Simulation summary

Calculations on K2Fe4GeO9 in C2 with PBE+U yield a unit-cell volume (32 atoms) of 521.9 Å³.
Calculations on Hf5Mn4Cu in No. 123 with DFT (PBEsol) yield a unit-cell volume (Z = 1) of 154.2 Å³.